Simulation summary

Crystal  Space group  Method  Cell volume V (16 atoms) [Å³]
Ag2MgSiS4  I-4, No. 82  DFT-PBEsol  336.7